Simulation summary

When a Hf3AlN(130) slab (Cmcm) is calculated with DFT-r2SCAN, the r2SCAN-calculated energy of nondissociative adsorption of H2O is -1.03 eV.